First-principles data

Calculations on Pt₄NiAl₃ (space group P3m1) with MACE-MPA-0 (machine-learned potential) yield a unit cell volume (8 atoms) of 116.8 Å³.
With PBEsol, we obtain for Mg₄Zn₂S₄TeSe (space group Cm) a conventional cell volume (Z = 2) of 562.3 Å³ and a volume per atom of 23.43 Å³.
With r2SCAN, we obtain for Zr₃Cu₃Al₂ (space group P6₃/mcm) a unit cell volume (16 atoms) of 267.0 Å³ and a volume per atom of 16.69 Å³.
Calculations on Ba3Au3Ga (space group C2/m) with r2SCAN yield a cell volume V (Z = 4) of 879.5 Å³ and a volume per atom of 31.41 Å³.
Calculations on Hf₃GaPb₂B₃ (space group P321) with PBEsol yield a conventional cell volume of 291.4 Å³ and a number of formula units Z of 2.
Calculations on In5Al3P4As4 (space group Cm) with PBEsol yield a conventional cell volume (32 atoms) of 788.7 Å³ and a volume per atom of 24.65 Å³.
With vdW-DF3-opt1, we obtain for Pt₂Al₃ (space group P3̄m1) a unit cell volume (5 atoms) of 79.79 Å³.
With LDA, we obtain for Al₂AsBi (space group R3m) a volume of the unit cell (hexagonal axes, Z = 3) of 316.3 Å³ and a volume per atom of 26.36 Å³.